Calculated properties

formula, symmetry, case, theory, remark, result
C17H14O, P-1, -, r2SCAN+rVV10 shifted to the HSE06 gap, -, refractive index at 589 nm (at 20° from b) 1.62; refractive index at 589 nm (at 22° from c) 2.02; refractive index at 589 nm (at 26° from a) 2.18
Ga2Sb2SeSTe4, P2/m, -, r2SCAN+D3(BJ), -, volume 28 Å³ per atom
Li2ZrTeO6, R3, at 300 K, r2SCAN, -, frequency below which heat is carried (50%) 82 cm-1; frequency below which heat is carried (90%) 169 cm-1
NiAs-type titanium monoselenide, -, -, r2SCAN, -, net magnetic moment 0.0 μB per atom
Y2CuInS4, Cmcm, -, HSE06 + spin-orbit coupling, -, "undoped Seebeck coefficient (a, 900 K) -349 μV/K; undoped Seebeck coefficient (b, 900 K) 152 μV/K; undoped Seebeck coefficient (c, 900 K) 727 μV/K"
Y6SnGeC2, Fm-3m, -, HSE06, without LO-TO splitting, highest zone-center phonon frequency 505 cm⁻¹
CsLaTa2O6, Fm-3m, -, r2SCAN, -, density 8.898 g/cm³; mean distance to the nearest neighbour 2.211 Å; lattice constant a 8.167 Å; mean distance from the Cs site to its 12 nearest neighbours 2.887 Å
LiLa2VO6, P-1, at 600 K, r2SCAN, -, median speed (heat carriers along the worst direction) 2.0 km/s; median lifetime (heat carriers along the worst direction) 4.7 ps
TlCuHfSe3, Cmcm, -, HSE06, -, calculated band gap 1.2 eV
C14H22O4, P-1, -, r2SCAN+rVV10, -, energy above hull 172 meV/atom; cohesive energy 4.53 eV/atom; density 1.26 g/cm³
CeRuH5, Immm, -, r2SCAN, -, field gradient Vzz (Ru) 23.2 ×10²¹ V/m²; field gradient's asymmetry (Ru) 0.15; quadrupole coupling size (Ru) 258 MHz; highest NQR line (Ru) 77.1 MHz
MnTcO3, R3c, -, r2SCAN+U, -, density 6.03 g/cm³
Rb5AgO2(CO3), Pmm2, -, r2SCAN+rVV10, -, distance to the next valence band 0.08 eV
Cs5AgBi2, R-3m, -, r2SCAN+rVV10, -, mean Bader basin volume (Cs) 42.5 Å³; mean Bader basin volume (Ag) 35.1 Å³; mean Bader basin volume (Bi) 62.9 Å³
AlB2-type DyGa2, -, -, r2SCAN, -, mean Bader basin volume (Dy) 18.1 Å³; mean Bader basin volume (Ga) 21.8 Å³
ZrMn4P2, P42/mnm, -, r2SCAN, -, interband ε2 (0.5 eV) 65; interband ε2 (0.75 eV) 43; interband ε2 (1 eV) 37; interband ε2 (1.25 eV) 29; interband ε2 (1.5 eV) 26; interband ε2 (2 eV) 23
Y2HfO5, Pnma, at 300 K, r2SCAN, -, lattice thermal conductivity 6.0 W/(m K); isotopically pure lattice thermal conductivity 6.0 W/(m K); lattice thermal conductivity in 100 nm grains 3.8 W/(m K); lattice thermal diffusivity 2.6 mm²/s; isochoric heat capacity 2.31 MJ/(m³ K); heat capacity weighted anharmonic linewidth percent of frequency 2.4
Th2N2Te, I4/mmm, -, r2SCAN, -, mean on site force constant (Th) 256 N/m; mean on site force constant (N) 189 N/m; mean on site force constant (Te) 53 N/m
CuAlSeS, I212121, at 600 K, r2SCAN, -, frequency below which heat is carried (50%) 34 cm-1; frequency below which heat is carried (90%) 69 cm-1
Ba3Nb2O5S2, I4/mmm, -, r2SCAN, -, "electrons per atom (filled shells, S 3p) 5.1; band centre from the Fermi level (filled shells, S 3p) -3.13 eV"
Ca2InOsO6, P21/c, at 600 K, r2SCAN, -, frequency below which heat is carried (50%) 67 cm-1; frequency below which heat is carried (90%) 241 cm-1
KHf2(AsO4)3, R-3c, -, HSE06, -, calculated band gap 6.3 eV
Rh6Zn5Sb, Immm, -, r2SCAN, -, states at the Fermi level per eV per atom of its element (Rh 4d) 0.46; states at the Fermi level per eV per atom of its element (Zn 3d) 0.012; states at the Fermi level per eV per atom of its element (Sb 5s) 0.029; states at the Fermi level per eV per atom of its element (Sb 5p) 0.15
Cu2HfTe2S, C2/m, "N on Te's site, site 4i at 0.07 0 0.79, in the growth that favours it most", r2SCAN with HSE06 band edges, -, formation energy with Fermi level in mid gap 1.65 eV
Sr2ZnN2(001) [I4/mmm]/ZrS2(0001) [P-3m1] heterointerface, -, -, r2SCAN+rVV10 with HSE06 band edges, -, valence offset (film less substrate) 0.99 eV; conduction offset (film less substrate) 0.94 eV
Hf2Fe7, C2/m, -, r2SCAN+DMFT at 600 K with a fixed double counting, -, "magnetic ions' share of the states at the poorer edge of the gap by DMFT, taken as 0 if there is no gap or a wide band sets it 0.00 %; mean lasting moment of the Fe atoms by DMFT 1.09 μB"
La2Ni2In(201) slab, P4/mbm, Ni termination above La, r2SCAN, -, tensile surface stress averaged over directions 1.0 N/m
Bi2SnF8, C2/m, -, r2SCAN shifted to the HSE06 gap, -, refractive index at long wavelengths 1.86; electronic permittivity 3.45; refractive index at 589 nm 1.89; birefringence at long wavelengths 0.029; birefringence at 589 nm 0.028; Abbe number 33
Sr2Ti6O13, C2/m, -, r2SCAN+U, -, "rms displacement at 298 K (Sr, a) 0.108 Å; rms displacement at 298 K (Sr, b) 0.094 Å; rms displacement at 298 K (Sr, c) 0.142 Å; rms displacement at 298 K (Ti, a) 0.072 Å; rms displacement at 298 K (Ti, b) 0.062 Å; rms displacement at 298 K (Ti, c) 0.065 Å"
BaCeCu2Cl8, P-3, -, r2SCAN+rVV10, -, energy above hull 104 meV/atom; cohesive energy 4.00 eV/atom; density 3.78 g/cm³
Ni6InP, R-3m, -, r2SCAN, -, bulk modulus 182 GPa
β-silver bismuth selenide, -, H interstitial (H(i)), r2SCAN with HSE06 band edges, -, transition level above valence band (+1/0) 0.72 eV; transition level below conduction band (+1/0) 0.00 eV